compound	space group	system	theory	remark	result	expt.
BeCdSn2As4	I-4	Li on Cd's site	DD-RSH-CAM	-	transition level above valence band (0/-1) 0.02 eV; transition level below conduction band (0/-1) 0.84 eV	-
GePtSe	Pca2₁	P_Se defect	r²SCAN with HSE06 band edges	-	transition level above valence band (0/-1) 0.01 eV; transition level below conduction band (0/-1) 0.85 eV	-
F₆SnZr	P2/c	Snᵢ defect	r²SCAN+rVV10 with HSE06 band edges	-	transition level above valence band (-1/-2) 3.98 eV; transition level below conduction band (-1/-2) 1.05 eV	-
beta-Ga2O3	C2/m	P on Ga's site, site 4i at 0.09 0 0.29	r²SCAN with HSE06 band edges	further charges may be stable	transition level above valence band (+2/+1) 4.06 eV; transition level below conduction band (+2/+1) 0.12 eV; transition level below conduction band (+1/0) 0.03 eV	-
amorphous HfO₂	-	Ga_Hf defect, mean over sites	r2SCAN	the same calculation in HSE06 failed its lab check; a learned potential made the glass	transition level above valence band (0/-1) 0.39 eV; transition level above valence band (-1/-2) 4.32 eV; transition level above valence band (-2/-3) 3.11 eV; transition level above valence band (-1/-3) 3.71 eV	-
Mg3HgO4	Cmmm	Hg vacancy	r²SCAN with HSE06 band edges	further charges may be stable	transition level above valence band (-1/-2) 0.80 eV; transition level below conduction band (-1/-2) 1.34 eV	-
O₅V₂	C2/m	Ni_V defect	r²SCAN+rVV10 with HSE06 band edges	further charges may be stable	transition level above valence band (+3/+2) 0.49 eV; transition level below conduction band (+3/+2) 2.64 eV; transition level above valence band (+2/-1) 1.97 eV; transition level below conduction band (+2/-1) 1.17 eV; transition level above valence band (-1/-2) 2.74 eV; transition level below conduction band (-1/-2) 0.40 eV	-
Sc2S3	Fddd	Zr on Sc's site, site 16g at 0.12 0.12 0.04	HSE06	further charges may be stable	transition level above valence band (+1/0) 1.97 eV; transition level below conduction band (+1/0) 0.02 eV	-
GeMgO₆Te	P-31c	Al_Ge defect	r²SCAN with HSE06 band edges	further charges may be stable	transition level above valence band (0/-1) 1.68 eV; transition level below conduction band (0/-1) 3.05 eV	-
BCu₂InSe₄	I-4	V_Cu defect, site 2c at 0 0.5 0.25	DD-RSH-CAM	-	transition level above valence band (0/-1) 0.09 eV; transition level below conduction band (0/-1) 2.03 eV	-
diamond cubic Si	-	nearest-neighbor Hᵢ–Ag_Si pair	r2SCAN	at or just beyond a band edge in HSE06	transition level above valence band (+2/+1) -0.18 eV; transition level above valence band (-1/-2) 0.92 eV	-
Cs2RbInP2	Ibam	In vacancy	r²SCAN+rVV10 with HSE06 band edges	-	transition level above valence band (+3/+2) 0.12 eV; transition level below conduction band (+3/+2) 1.44 eV; transition level above valence band (+2/+1) 0.56 eV; transition level below conduction band (+2/+1) 1.00 eV; transition level above valence band (-2/-3) 1.41 eV; transition level below conduction band (-2/-3) 0.15 eV	-
SrAl4O7	C2/c	Mg on Al's site, site 8f at 0.12 0.44 0.77	r²SCAN with HSE06 band edges	-	transition level above valence band (0/-1) 1.27 eV; transition level below conduction band (0/-1) 4.28 eV	-
β-N₄Si₃	-	nearest-neighbor V_N–B_Si pair	HSE06	B_Si–v_N(-2) has rearranged away from the named sites	transition level above valence band (0/-2) 4.68 eV; transition level below conduction band (0/-2) 1.09 eV	-
InS₃Sc	Cmc2₁	substitutional vanadium on the Sc site	r²SCAN+rVV10 with HSE06 band edges	-	transition level above valence band (+1/0) 0.29 eV; transition level below conduction band (+1/0) 2.38 eV; transition level above valence band (0/-1) 1.46 eV; transition level below conduction band (0/-1) 1.21 eV	-
Ca3Al2P4	C2/c	Ca on Al's site	r²SCAN with HSE06 band edges	further charges may be stable	transition level above valence band (0/-1) 0.15 eV; transition level below conduction band (0/-1) 1.77 eV	-
O₃W	P-42₁m	F_O defect, site 4e at 0.24 0.74 0.51	HSE06	further charges may be stable; The perfect crystal gains by a distortion that a defect or a carrier set off in another calculation, so it is probably unstable at 0 K, and these numbers are for the undistorted form	transition level above valence band (+1/0) 2.47 eV; transition level below conduction band (+1/0) 0.01 eV	-
AsMgPSi	I2₁2₁2₁	V_P defect	DD-RSH-CAM	further charges may be stable	transition level above valence band (+3/+1) 0.41 eV; transition level below conduction band (+3/+1) 1.61 eV; transition level above valence band (+1/0) 0.98 eV; transition level below conduction band (+1/0) 1.05 eV; transition level above valence band (0/-1) 1.17 eV; transition level below conduction band (0/-1) 0.86 eV	-
BeCdTe₂	I-42d	Te_Cd defect	r²SCAN+rVV10 with HSE06 band edges	-	transition level above valence band (+2/+1) 0.10 eV; transition level below conduction band (+2/+1) 2.63 eV; transition level above valence band (+1/0) 0.57 eV; transition level below conduction band (+1/0) 2.16 eV; transition level above valence band (0/-1) 1.53 eV; transition level below conduction band (0/-1) 1.20 eV	-
MgBeSi2P4	I-4	Be vacancy	HSE06	-	transition level above valence band (+2/+1) 0.65 eV; transition level below conduction band (+2/+1) 1.32 eV; transition level above valence band (-1/-2) 1.05 eV; transition level below conduction band (-1/-2) 0.93 eV	-
hexagonal SZn	-	Cu_Zn defect	HSE06	further charges may be stable	transition level above valence band (0/-1) 1.07 eV; transition level below conduction band (0/-1) 2.37 eV	SZn (phase not stated): defect level above the valence band 1.2 eV (for Cu, acceptor, approximate); SZn (zinc blende, F-43m): defect level above the valence band 1.2 eV (for Cu, acceptor)
GaPSiSr₂	P2₁/m	V_Si defect	r²SCAN+rVV10 with HSE06 band edges	further charges may be stable	transition level above valence band (+2/+1) 0.39 eV; transition level below conduction band (+2/+1) 0.05 eV; transition level above valence band (+1/0) 0.43 eV; transition level below conduction band (+1/0) 0.01 eV	-
tetragonal YNbO4	I41/a	O vacancy	DD-RSH-CAM	further charges may be stable	transition level above valence band (+2/+1) 3.90 eV; transition level below conduction band (+2/+1) 2.73 eV; transition level above valence band (+1/0) 4.82 eV; transition level below conduction band (+1/0) 1.81 eV	-